Calculated properties

Ho2O3 (space group P-3m1) was studied in r2SCAN shifted to the HSE06 gap (remark: 4f levels left out), where its onset of direct absorption at 1 per μm equals 5.97 eV, its calculated onset above band gap equals 0.14 eV, its onset of direct absorption at 10 per μm equals 6.33 eV, its direct absorption at 589 nm equals 0.00 per μm and its efficiency of an ideal solar cell 0.5 μm thick by direct absorption equals 0.0 %.
Within r2SCAN shifted to the HSE06 gap, LuY15O24 (space group C2) is found to have an onset of direct absorption at 1 per μm of 5.72 eV, a calculated onset above band gap of 0.10 eV, an onset of direct absorption at 10 per μm of 6.49 eV, a direct absorption at 589 nm of 0.00 per μm and an efficiency of an ideal solar cell 0.5 μm thick by direct absorption of 0.0 %.
Within r2SCAN shifted to the HSE06 gap, Cs₃Pb₂P₇O₂₁ (space group P-1, triclinic) is found to have an onset of direct absorption at 1 per μm of 6.45 eV, a calculated onset above band gap of 0.02 eV, an onset of direct absorption at 10 per μm of 6.60 eV, a direct absorption at 589 nm of 0.00 per μm and an efficiency of an ideal solar cell 0.5 μm thick by direct absorption of 0.0 %.
Within r2SCAN shifted to the HSE06 gap, Cs₃HoNb₂O₈ (space group P-3m1, trigonal) (remark: 4f levels left out) is found to have an onset of direct absorption at 1 per μm of 6.13 eV, a calculated onset above band gap of 0.13 eV, an onset of direct absorption at 10 per μm of 6.53 eV, a direct absorption at 589 nm of 0.00 per μm and an efficiency of an ideal solar cell 0.5 μm thick by direct absorption of 0.0 %.
Mg(ClO4)2·2H2O (space group C2/m) was studied in r2SCAN+rVV10 shifted to the HSE06 gap, where its onset of direct absorption at 1 per μm equals 8.64 eV, its calculated onset above band gap equals 0.81 eV, its onset of direct absorption at 10 per μm equals 9.31 eV, its direct absorption at 589 nm equals 0.00 per μm and its efficiency of an ideal solar cell 0.5 μm thick by direct absorption equals 0.0 %.
K₂PmYO₄ (space group P2/m, monoclinic) was studied in r2SCAN shifted to the HSE06 gap (remark: 4f levels left out), where its onset of direct absorption at 1 per μm equals 5.45 eV, its calculated onset above band gap equals 0.13 eV, its onset of direct absorption at 10 per μm equals 5.73 eV, its direct absorption at 589 nm equals 0.00 per μm and its efficiency of an ideal solar cell 0.5 μm thick by direct absorption equals 0.0 %.
Within r2SCAN shifted to the HSE06 gap, Sb₃O₄F (space group P2₁/c, monoclinic) is found to have an onset of direct absorption at 1 per μm of 4.08 eV, a calculated onset above band gap of 0.09 eV, an onset of direct absorption at 10 per μm of 4.51 eV, a direct absorption at 589 nm of 0.00 per μm and an efficiency of an ideal solar cell 0.5 μm thick by direct absorption of 0.0 %.
Na₂H₂P₂O₆·6H₂O (space group C2/c, monoclinic) was studied in r2SCAN+rVV10 shifted to the HSE06 gap, where its onset of direct absorption at 1 per μm equals 7.18 eV, its calculated onset above band gap equals 0.35 eV, its onset of direct absorption at 10 per μm equals 7.83 eV, its direct absorption at 589 nm equals 0.00 per μm and its efficiency of an ideal solar cell 0.5 μm thick by direct absorption equals 0.0 %.
Within r2SCAN+U+rVV10 shifted to the HSE06 gap, NaNiAl3Cl12 (space group P21/c) is found to have an onset of direct absorption at 1 per μm of 4.75 eV, a calculated onset above band gap of 0.22 eV, an onset of direct absorption at 10 per μm of 7.67 eV, a direct absorption at 589 nm of 0.00 per μm and an efficiency of an ideal solar cell 0.5 μm thick by direct absorption of 0.0 %.
K2Li2GeO4 (space group P-1) was studied in r2SCAN shifted to the HSE06 gap, where its onset of direct absorption at 1 per μm equals 5.77 eV, its calculated onset above band gap equals 0.41 eV, its onset of direct absorption at 10 per μm equals 6.35 eV, its direct absorption at 589 nm equals 0.00 per μm and its efficiency of an ideal solar cell 0.5 μm thick by direct absorption equals 0.0 %.
Li₃Sc₂(PO₄)₃ (space group P2₁/c, monoclinic) was studied in r2SCAN shifted to the HSE06 gap, where its onset of direct absorption at 1 per μm equals 7.12 eV, its calculated onset above band gap equals 0.14 eV, its onset of direct absorption at 10 per μm equals 7.27 eV, its direct absorption at 589 nm equals 0.00 per μm and its efficiency of an ideal solar cell 0.5 μm thick by direct absorption equals 0.0 %.
Within r2SCAN+rVV10 shifted to the HSE06 gap, (N₂H₆)Br₂·2H₂O (space group P2₁/c, monoclinic) is found to have an onset of direct absorption at 1 per μm of 5.87 eV, a calculated onset above band gap of 0.02 eV, an onset of direct absorption at 10 per μm of 6.29 eV, a direct absorption at 589 nm of 0.00 per μm and an efficiency of an ideal solar cell 0.5 μm thick by direct absorption of 0.0 %.
Within r2SCAN+U+rVV10 shifted to the HSE06 gap, RbBiMnI₆ (space group P312, trigonal) is found to have an onset of direct absorption at 1 per μm of 3.52 eV, a calculated onset above band gap of 0.08 eV, an onset of direct absorption at 10 per μm of 3.66 eV, a direct absorption at 589 nm of 0.00 per μm and an efficiency of an ideal solar cell 0.5 μm thick by direct absorption of 1.2 %.
YAlS₃ (space group Pnma, orthorhombic) was studied in r2SCAN shifted to the HSE06 gap, where its onset of direct absorption at 1 per μm equals 3.53 eV, its calculated onset above band gap equals 0.34 eV, its onset of direct absorption at 10 per μm equals 4.07 eV, its direct absorption at 589 nm equals 0.00 per μm and its efficiency of an ideal solar cell 0.5 μm thick by direct absorption equals 1.1 %.
Within r2SCAN shifted to the HSE06 gap, trigonal potassium hexafluorogermanate is found to have an onset of direct absorption at 1 per μm of 9.07 eV, a calculated onset above band gap of 0.33 eV, an onset of direct absorption at 10 per μm of 9.50 eV, a direct absorption at 589 nm of 0.00 per μm and an efficiency of an ideal solar cell 0.5 μm thick by direct absorption of 0.0 %.
Within r2SCAN+U shifted to the HSE06 gap, K₂Fe(CO₃)₂ (space group C2/m, monoclinic) is found to have an onset of direct absorption at 1 per μm of 5.13 eV, a calculated onset above band gap of 1.23 eV, an onset of direct absorption at 10 per μm of 5.48 eV, a direct absorption at 589 nm of 0.00 per μm and an efficiency of an ideal solar cell 0.5 μm thick by direct absorption of 0.0 %.
Within r2SCAN shifted to the HSE06 gap + spin-orbit coupling, KPbSCl (space group R3m) is found to have an onset of direct absorption at 1 per μm of 2.78 eV, a calculated onset above band gap of 0.11 eV, an onset of direct absorption at 10 per μm of 3.24 eV, a direct absorption at 589 nm of 0.00 per μm and an efficiency of an ideal solar cell 0.5 μm thick by direct absorption of 6.8 %.
Within r2SCAN shifted to the HSE06 gap, Rb₃AcNb₂O₈ (space group P-3m1, trigonal) is found to have an onset of direct absorption at 1 per μm of 6.04 eV, a calculated onset above band gap of 0.31 eV, an onset of direct absorption at 10 per μm of 6.39 eV, a direct absorption at 589 nm of 0.00 per μm and an efficiency of an ideal solar cell 0.5 μm thick by direct absorption of 0.0 %.
C30H28Cu2N6O12 (space group P-1) was studied in r2SCAN+rVV10 shifted to the HSE06 gap, where its onset of direct absorption at 1 per μm equals 3.43 eV, its calculated onset above band gap equals 0.04 eV, its onset of direct absorption at 10 per μm equals 4.11 eV, its direct absorption at 589 nm equals 0.00 per μm and its efficiency of an ideal solar cell 0.5 μm thick by direct absorption equals 0.8 %.
Within r2SCAN+rVV10 shifted to the HSE06 gap, C₉H₁₁CdClN₆O (space group P-1, triclinic) is found to have an onset of direct absorption at 1 per μm of 4.52 eV, a calculated onset above band gap of 0.02 eV, an onset of direct absorption at 10 per μm of 4.67 eV, a direct absorption at 589 nm of 0.00 per μm and an efficiency of an ideal solar cell 0.5 μm thick by direct absorption of 0.0 %.
Within r2SCAN+rVV10 shifted to the HSE06 gap, Na₃Pm₂TmSe₆ (space group C2/m, monoclinic) (remark: 4f levels left out) is found to have an onset of direct absorption at 1 per μm of 3.42 eV, a calculated onset above band gap of 0.85 eV, an onset of direct absorption at 10 per μm of 3.51 eV, a direct absorption at 589 nm of 0.00 per μm and an efficiency of an ideal solar cell 0.5 μm thick by direct absorption of 1.4 %.
LiBaBS₃ (space group P2₁/c, monoclinic) was studied in r2SCAN shifted to the HSE06 gap, where its onset of direct absorption at 1 per μm equals 3.83 eV, its calculated onset above band gap equals 0.74 eV, its onset of direct absorption at 10 per μm equals 4.26 eV, its direct absorption at 589 nm equals 0.00 per μm and its efficiency of an ideal solar cell 0.5 μm thick by direct absorption equals 0.7 %.
Li₆OF₄ (space group Cmcm, orthorhombic) was studied in r2SCAN shifted to the HSE06 gap, where its onset of direct absorption at 1 per μm equals 7.46 eV, its calculated onset above band gap equals 1.19 eV, its onset of direct absorption at 10 per μm equals 7.66 eV, its direct absorption at 589 nm equals 0.00 per μm and its efficiency of an ideal solar cell 0.5 μm thick by direct absorption equals 0.0 %.
Within r2SCAN shifted to the HSE06 gap, Sr₃SeO₆ (space group Cc, monoclinic) is found to have an onset of direct absorption at 1 per μm of 5.11 eV, a calculated onset above band gap of 0.67 eV, an onset of direct absorption at 10 per μm of 5.62 eV, a direct absorption at 589 nm of 0.00 per μm and an efficiency of an ideal solar cell 0.5 μm thick by direct absorption of 0.0 %.
CsH₃ (space group Cmcm, orthorhombic) was studied in r2SCAN shifted to the HSE06 gap, where its onset of direct absorption at 1 per μm equals 3.92 eV, its calculated onset above band gap equals 0.02 eV, its onset of direct absorption at 10 per μm equals 4.14 eV, its direct absorption at 589 nm equals 0.00 per μm and its efficiency of an ideal solar cell 0.5 μm thick by direct absorption equals 0.1 %.
SrInTaO₅ (space group C2/c, monoclinic) was studied in r2SCAN shifted to the HSE06 gap, where its onset of direct absorption at 1 per μm equals 4.78 eV, its calculated onset above band gap equals 0.42 eV, its onset of direct absorption at 10 per μm equals 5.34 eV, its direct absorption at 589 nm equals 0.00 per μm and its efficiency of an ideal solar cell 0.5 μm thick by direct absorption equals 0.0 %.
lithium tetrachloroaluminate (space group P2₁/c, monoclinic) was studied in r2SCAN shifted to the HSE06 gap, where its onset of direct absorption at 1 per μm equals 7.23 eV, its calculated onset above band gap equals 0.15 eV, its onset of direct absorption at 10 per μm equals 7.93 eV, its direct absorption at 589 nm equals 0.00 per μm and its efficiency of an ideal solar cell 0.5 μm thick by direct absorption equals 0.0 %.
Within r2SCAN+rVV10 shifted to the HSE06 gap, C₁₄H₁₂CuN₄O₄ (space group P2₁/c, monoclinic) is found to have an onset of direct absorption at 1 per μm of 4.25 eV, a calculated onset above band gap of 0.32 eV, an onset of direct absorption at 10 per μm of 5.35 eV, a direct absorption at 589 nm of 0.00 per μm and an efficiency of an ideal solar cell 0.5 μm thick by direct absorption of 0.0 %.
Rb₃Ca₂PaS₆ (space group C2/m, monoclinic) was studied in r2SCAN+rVV10 shifted to the HSE06 gap, where its onset of direct absorption at 1 per μm equals 3.57 eV, its calculated onset above band gap equals 0.04 eV, its onset of direct absorption at 10 per μm equals 3.86 eV, its direct absorption at 589 nm equals 0.00 per μm and its efficiency of an ideal solar cell 0.5 μm thick by direct absorption equals 0.7 %.
Na₂Y(CO₃)F₃ (space group Pbca, orthorhombic) was studied in r2SCAN shifted to the HSE06 gap, where its onset of direct absorption at 1 per μm equals 7.82 eV, its calculated onset above band gap equals 0.45 eV, its onset of direct absorption at 10 per μm equals 8.59 eV, its direct absorption at 589 nm equals 0.00 per μm and its efficiency of an ideal solar cell 0.5 μm thick by direct absorption equals 0.0 %.
CsNaGa₂Cl₈ (space group R-3, rhombohedral) was studied in r2SCAN+rVV10 shifted to the HSE06 gap, where its onset of direct absorption at 1 per μm equals 6.16 eV, its calculated onset above band gap equals 0.03 eV, its onset of direct absorption at 10 per μm equals 6.56 eV, its direct absorption at 589 nm equals 0.00 per μm and its efficiency of an ideal solar cell 0.5 μm thick by direct absorption equals 0.0 %.
Within r2SCAN+rVV10 shifted to the HSE06 gap, C₂₆H₂₂N₂O₁₀S₂ (space group P-1, triclinic) is found to have an onset of direct absorption at 1 per μm of 3.37 eV, a calculated onset above band gap of 0.05 eV, an onset of direct absorption at 10 per μm of 3.37 eV, a direct absorption at 589 nm of 0.00 per μm and an efficiency of an ideal solar cell 0.5 μm thick by direct absorption of 1.8 %.